Calculated properties

Pd₂In₂Ga(0001) surface [P3̄m1, No. 164] by DFT (r2SCAN) (remark: on (0001), with the saddle 0.01 eV below the gas) -> dissociative adsorption barrier of gas-phase H₂S (r2SCAN) 0.00 eV
Mg₂MnPd₅(201) surface [Pbam, No. 55] by DFT (r2SCAN) (remark: on (201)) -> dissociative adsorption barrier of gas-phase H₂S (r2SCAN) 0.00 eV